{"compound": "ScGaN2", "space_group": "P3m1", "system": "+2% biaxial strain in the (0001) plane, other dimensions held", "method": "DFT (r2SCAN)", "energy difference ΔE with respect to the unstrained lattice [meV/atom]": 11.63, "half-trace of the in-plane stress tensor (compression negative) [GPa]": 7.035}
{"compound": "Ti₂CGe MAX phase", "system": "+0.75% strain applied along the [0001] axis", "method": "RPBE", "energy difference ΔE with respect to the unstrained lattice [meV/atom]": 0.503, "uniaxial tensile stress (negative in compression) [GPa]": 1.680}
{"compound": "GeSi₇", "space_group": "Amm2, No. 38", "system": "(100) in-plane biaxial strain of -1%", "method": "GFN1-xTB (tight binding)", "energy difference ΔE with respect to the unstrained lattice [meV/atom]": 2.346, "half-trace of the in-plane stress tensor (compression negative) [GPa]": -1.698}
{"compound": "rock-salt sodium fluoride", "system": "(001) in-plane biaxial strain of +1%", "method": "WC", "energy difference ΔE with respect to the unstrained lattice [meV/atom]": 0.319, "half-trace of the in-plane stress tensor (compression negative) [GPa]": 1.063}
{"compound": "B1 scandium nitride", "system": "(001) in-plane biaxial strain of -1.2%", "method": "CHGNet 0.3.0 (machine-learned potential)", "energy difference ΔE with respect to the unstrained lattice [meV/atom]": 2.744, "half-trace of the in-plane stress tensor (compression negative) [GPa]": -2.988}
{"compound": "B1 barium sulfide", "system": "(111) in-plane biaxial strain of -0.75%", "method": "PET-OMat-S+D3(BJ) (machine-learned potential)", "energy difference ΔE with respect to the unstrained lattice [meV/atom]": 0.762, "half-trace of the in-plane stress tensor (compression negative) [GPa]": -0.509}
{"compound": "SnSi6Ge7", "space_group": "R3", "system": "-0.8% biaxial strain in the (0001) plane", "method": "DFT (PBEsol)", "energy difference ΔE with respect to the unstrained lattice [meV/atom]": 1.723, "half-trace of the in-plane stress tensor (compression negative) [GPa]": -1.508}
{"compound": "Na₄MoWO₈ (sodium molybdenum tungsten oxide)", "space_group": "F-43m, No. 216", "system": "+2.4% strain applied along the [110] axis", "method": "DFT (PBEsol)", "energy difference ΔE with respect to the unstrained lattice [meV/atom]": 1.554, "uniaxial tensile stress (negative in compression) [GPa]": 1.695}